DFT results

InGa₂BSb₃P (Cm), +2% biaxial strain in the (010) plane by SOGGA => volume 25.2 Å³/atom